formula & symmetry & method & result \\
\hline
Mg4Zn3Ga4 & P2/m & r2SCAN & stiffness matrix element C$_{46}$ -0.2 GPa \\
low-temperature argyrodite Li$_6$AsS$_5$I & - & r2SCAN & stiffness matrix element C$_{44}$ 15.2 GPa; stiffness matrix element C$_{55}$ 14.4 GPa; stiffness matrix element C$_{66}$ 15.8 GPa; stiffness matrix element C$_{15}$ 1.9 GPa; stiffness matrix element C$_{25}$ 0.2 GPa; stiffness matrix element C$_{35}$ 0.3 GPa \\
beta-LiGaO$_2$ & - & r2SCAN & stiffness matrix element C$_{44}$ 53.0 GPa; stiffness matrix element C$_{55}$ 44.6 GPa; stiffness matrix element C$_{66}$ 53.9 GPa \\
TaPtAl & F-43m, no. 216 & r2SCAN & stiffness matrix element C$_{11}$ 279 GPa; stiffness matrix element C$_{12}$ 146 GPa; stiffness matrix element C$_{44}$ 106 GPa \\